## monoclinic Ag$_{2}$Ga$_{3}$Zn (C2/m)
r²SCAN results
energy above hull: 78 meV/atom
cohesive energy: 2.57 eV/atom
states at Fermi level: 0.29 per eV per atom
unenhanced Sommerfeld coefficient: 4.02 mJ/(mol K²)
density: 8.11 g/cm³

## orthorhombic AlCa$_{3}$Ni$_{3}$ (Cmcm)
r²SCAN results
energy above hull: 41 meV/atom
cohesive energy: 3.63 eV/atom
states at Fermi level: 0.51 per eV per atom
unenhanced Sommerfeld coefficient: 8.33 mJ/(mol K²)
density: 3.82 g/cm³

## cubic Co$_{3}$Ga$_{2}$MnV$_{2}$ (Pn$\bar{3}$m)
r²SCAN results
energy above hull: 39 meV/atom
cohesive energy: 4.33 eV/atom
states at Fermi level: 0.27 per eV per atom
unenhanced Sommerfeld coefficient: 5.12 mJ/(mol K²)
density: 8.27 g/cm³

## hexagonal GeTa$_{2}$Zn$_{3}$ (P6$_{3}$/mmc)
r²SCAN results
energy above hull: 60 meV/atom
cohesive energy: 4.19 eV/atom
states at Fermi level: 0.25 per eV per atom
unenhanced Sommerfeld coefficient: 3.48 mJ/(mol K²)
density: 11.89 g/cm³
formation energy with spin-orbit coupling: -0.156 eV/atom

## tetragonal MoV$_{3}$W$_{4}$ (P4/mmm)
r²SCAN results
energy above hull: 20 meV/atom
cohesive energy: 6.52 eV/atom
states at Fermi level: 0.53 per eV per atom
unenhanced Sommerfeld coefficient: 10.00 mJ/(mol K²)
density: 13.84 g/cm³
formation energy with spin-orbit coupling: -0.078 eV/atom

## tetragonal In$_{4}$Pd$_{15}$Zr (P4/mmm)
r²SCAN results
energy above hull: 19 meV/atom
cohesive energy: 4.40 eV/atom
states at Fermi level: 0.59 per eV per atom
unenhanced Sommerfeld coefficient: 27.6 mJ/(mol K²)
density: 11.14 g/cm³

## EuGaSnH (P3m1)
r²SCAN results
energy above hull: 4 meV/atom
cohesive energy: 3.21 eV/atom
states at Fermi level: 0.019 per eV per atom
unenhanced Sommerfeld coefficient: 0.16 mJ/(mol K²)
density: 6.77 g/cm³
formation energy with spin-orbit coupling: -0.551 eV/atom

## Ba2RhAs (Amm2)
r²SCAN+rVV10 results
energy above hull: 73 meV/atom
cohesive energy: 4.17 eV/atom
states at Fermi level: 0.17 per eV per atom
unenhanced Sommerfeld coefficient: 1.56 mJ/(mol K²)
density: 6.30 g/cm³

## Pd6Au2In (C2/m)
r²SCAN results
energy above hull: 22 meV/atom
cohesive energy: 4.02 eV/atom
states at Fermi level: 0.61 per eV per atom
unenhanced Sommerfeld coefficient: 12.87 mJ/(mol K²)
density: 13.27 g/cm³
formation energy with spin-orbit coupling: -0.261 eV/atom

## monoclinic Ba$_{3}$Ga$_{2}$Mg (P2$_{1}$/c)
r²SCAN results
energy above hull: 95 meV/atom
cohesive energy: 2.52 eV/atom
states at Fermi level: 0.61 per eV per atom
unenhanced Sommerfeld coefficient: 8.58 mJ/(mol K²)
density: 4.34 g/cm³

## tetragonal CoHf$_{2}$Mo (P4/mmm)
r²SCAN results
energy above hull: 123 meV/atom
cohesive energy: 5.92 eV/atom
states at Fermi level: 0.76 per eV per atom
unenhanced Sommerfeld coefficient: 7.12 mJ/(mol K²)
density: 12.56 g/cm³
formation energy with spin-orbit coupling: -0.158 eV/atom

## tetragonal AuNbRh$_{2}$ (P4/mmm)
r²SCAN results
energy above hull: 48 meV/atom
cohesive energy: 5.57 eV/atom
states at Fermi level: 0.28 per eV per atom
unenhanced Sommerfeld coefficient: 2.68 mJ/(mol K²)
density: 13.43 g/cm³
formation energy with spin-orbit coupling: -0.403 eV/atom

## tetragonal Cr$_{2}$NO$_{5}$Sr$_{2}$ (P4/mmm)
r²SCAN+U results
energy above hull: 252 meV/atom
states at Fermi level: 0.30 per eV per atom
unenhanced Sommerfeld coefficient: 7.0 mJ/(mol K²)
density: 5.53 g/cm³

## monoclinic Ag$_{2}$Au$_{4}$Mg$_{3}$ (C2/c)
r²SCAN results
energy above hull: 57 meV/atom
cohesive energy: 3.10 eV/atom
states at Fermi level: 0.26 per eV per atom
unenhanced Sommerfeld coefficient: 5.49 mJ/(mol K²)
density: 11.31 g/cm³
formation energy with spin-orbit coupling: -0.381 eV/atom

## orthorhombic Ni$_{4}$Pd (Immm)
r²SCAN results
energy above hull: 42 meV/atom
cohesive energy: 4.51 eV/atom
states at Fermi level: 1.20 per eV per atom
unenhanced Sommerfeld coefficient: 14.20 mJ/(mol K²)
density: 9.84 g/cm³

## tetragonal Al$_{2}$Ir$_{2}$Y (I4/mmm)
r²SCAN results
energy above hull: 72 meV/atom
cohesive energy: 6.06 eV/atom
states at Fermi level: 0.47 per eV per atom
unenhanced Sommerfeld coefficient: 5.55 mJ/(mol K²)
density: 9.82 g/cm³
formation energy with spin-orbit coupling: -0.938 eV/atom

## ThRhSiH (P4/nmm)
r²SCAN results
energy above hull: 0.0 meV/atom
cohesive energy: 5.56 eV/atom
states at Fermi level: 0.37 per eV per atom
unenhanced Sommerfeld coefficient: 3.52 mJ/(mol K²)
density: 9.59 g/cm³
formation energy with spin-orbit coupling: -0.968 eV/atom

## cubic Ni$_{3}$Zn (Pm$\bar{3}$m)
r²SCAN results
energy above hull: 22 meV/atom
cohesive energy: 3.96 eV/atom
states at Fermi level: 0.62 per eV per atom
unenhanced Sommerfeld coefficient: 5.88 mJ/(mol K²)
density: 9.10 g/cm³

## monoclinic Au$_{2}$Cu$_{2}$Pd$_{2}$Pt (C2/m)
r²SCAN results
energy above hull: 63 meV/atom
cohesive energy: 4.16 eV/atom
states at Fermi level: 0.48 per eV per atom
unenhanced Sommerfeld coefficient: 7.91 mJ/(mol K²)
density: 14.85 g/cm³
formation energy with spin-orbit coupling: -0.090 eV/atom

## orthorhombic CoCrTa (Amm2)
r²SCAN results
energy above hull: 111 meV/atom
cohesive energy: 5.42 eV/atom
states at Fermi level: 0.99 per eV per atom
unenhanced Sommerfeld coefficient: 6.99 mJ/(mol K²)
density: 12.24 g/cm³
formation energy with spin-orbit coupling: -0.032 eV/atom

## Ir3Zn5 (I4/mmm)
r²SCAN results
energy above hull: 65 meV/atom
cohesive energy: 3.81 eV/atom
states at Fermi level: 0.25 per eV per atom
unenhanced Sommerfeld coefficient: 4.72 mJ/(mol K²)
density: 13.83 g/cm³
formation energy with spin-orbit coupling: -0.200 eV/atom

## tetragonal AuBa$_{2}$NRh (P4/mmm)
r²SCAN+rVV10 results
energy above hull: 0.0 meV/atom
cohesive energy: 4.50 eV/atom
states at Fermi level: 0.39 per eV per atom
unenhanced Sommerfeld coefficient: 4.60 mJ/(mol K²)
density: 7.99 g/cm³
formation energy with spin-orbit coupling: -0.713 eV/atom

## tetragonal FeSc$_{5}$Zn$_{4}$ (P4/mmm)
r²SCAN results
energy above hull: 41 meV/atom
cohesive energy: 3.38 eV/atom
states at Fermi level: 0.84 per eV per atom
unenhanced Sommerfeld coefficient: 19.7 mJ/(mol K²)
density: 4.97 g/cm³

## orthorhombic Au$_{2}$Ga$_{4}$SrY (Amm2)
r²SCAN results
energy above hull: 74 meV/atom
cohesive energy: 3.66 eV/atom
states at Fermi level: 0.22 per eV per atom
unenhanced Sommerfeld coefficient: 4.16 mJ/(mol K²)
density: 8.80 g/cm³
formation energy with spin-orbit coupling: -0.658 eV/atom

## tetragonal Au$_{2}$Cs$_{5}$Po (I4/mcm)
r²SCAN results
energy above hull: 4 meV/atom
cohesive energy: 2.16 eV/atom
states at Fermi level: 0.68 per eV per atom
unenhanced Sommerfeld coefficient: 12.80 mJ/(mol K²)
density: 5.31 g/cm³
formation energy with spin-orbit coupling: -0.564 eV/atom

## Mg8AgZn2 (C2/m)
r²SCAN results
energy above hull: 34 meV/atom
cohesive energy: 1.83 eV/atom
states at Fermi level: 0.30 per eV per atom
unenhanced Sommerfeld coefficient: 7.8 mJ/(mol K²)
density: 3.28 g/cm³

## tetragonal V$_{5}$Zn$_{2}$ (I4/mmm)
r²SCAN results
energy above hull: 27 meV/atom
cohesive energy: 3.78 eV/atom
states at Fermi level: 0.59 per eV per atom
unenhanced Sommerfeld coefficient: 9.80 mJ/(mol K²)
density: 6.55 g/cm³

## orthorhombic LaTe$_{6}$Y (Amm2)
r²SCAN+rVV10 results
energy above hull: 7 meV/atom
cohesive energy: 4.11 eV/atom
states at Fermi level: 0.20 per eV per atom
unenhanced Sommerfeld coefficient: 3.84 mJ/(mol K²)
density: 6.62 g/cm³
formation energy with spin-orbit coupling: -1.155 eV/atom

## monoclinic BiInSn$_{3}$ (P2$_{1}$/m)
r²SCAN+rVV10 results
energy above hull: 130 meV/atom
cohesive energy: 3.00 eV/atom
states at Fermi level: 0.46 per eV per atom
unenhanced Sommerfeld coefficient: 5.50 mJ/(mol K²)
density: 7.84 g/cm³
formation energy with spin-orbit coupling: 0.109 eV/atom

## C15 Bi$_{2}$Rb
r²SCAN+rVV10 results
energy above hull: 0.0 meV/atom
cohesive energy: 2.35 eV/atom
states at Fermi level: 0.40 per eV per atom
unenhanced Sommerfeld coefficient: 2.79 mJ/(mol K²)
density: 7.67 g/cm³

## hexagonal Ga$_{2}$Mg$_{3}$PdY$_{3}$ (P$\bar{6}$2m)
r²SCAN results
energy above hull: 0.0 meV/atom
cohesive energy: 3.66 eV/atom
states at Fermi level: 0.57 per eV per atom
unenhanced Sommerfeld coefficient: 11.97 mJ/(mol K²)
density: 4.85 g/cm³

## cubic Al$_{16}$Pt$_{7}$Zr$_{6}$ (Fm$\bar{3}$m)
r²SCAN results
energy above hull: 0.0 meV/atom
cohesive energy: 5.53 eV/atom
states at Fermi level: 0.33 per eV per atom
unenhanced Sommerfeld coefficient: 22.6 mJ/(mol K²)
density: 8.26 g/cm³
formation energy with spin-orbit coupling: -0.998 eV/atom